{"formula": "gray As", "sg": "R3̄m", "xc": "PBE", "unit cell volume (hexagonal axes) [Å³]": 135.5, "number of atoms in the cell": 6, "volume per atom [Å³]": 22.58}